First-principles data

Crystal  Symmetry  Case  Theory  DFT-RPBE OH adsorption energy [eV]
cubic Cu4 In1 Mg1  F-43m  (100) surface, slab: large  RPBE  -0.60